Calculated properties

r2SCAN run on Hf3ZrCu4 (No. 123) (remark: doubtful; another spin order may be lower) finished: magnetic moment = 2.90 μB per formula unit